- CsOs<sub>16</sub>Si<sub>14</sub>Sb<sub>2</sub> (P4/mmm, #123): r2SCAN meta-GGA unit-cell volume 498.6 Å³, number of atoms in the cell 33
- BaCa<sub>2</sub>Ag<sub>2</sub>In<sub>2</sub> (R-3m, #166): r2SCAN meta-GGA unit cell volume (hexagonal axes, Z = 3) 656.2 Å³, volume per atom 31.25 Å³
- YCo<sub>2</sub>Al<sub>2</sub> (I4/mmm, #139): r2SCAN meta-GGA cell volume (Z = 4) 324.2 Å³, volume per atom 16.21 Å³
- Cu2MgSiSeS3 (Cm): r2SCAN meta-GGA volume of the unit cell 309.8 Å³, number of atoms in the cell 16
- CaTiAs2 (R-3m): r2SCAN meta-GGA cell volume V (hexagonal axes, 12 atoms) 253.9 Å³
- ZnPdCu2 (P4/mmm): WC unit cell volume (4 atoms) 50.26 Å³, volume per atom 12.56 Å³
- B1 barium selenide: vdW-DF-cx unit cell volume 283.0 Å³, number of formula units Z 4
- Ti8Co6PdPt (P2/m): r2SCAN meta-GGA unit-cell volume 224.4 Å³, number of atoms in the cell 16